## La6RuRhIn2 (R-3)
r²SCAN results
Poisson ratio: 0.36
density: 6.45 g/cm³
hydrostatic bulk modulus: 48.8 GPa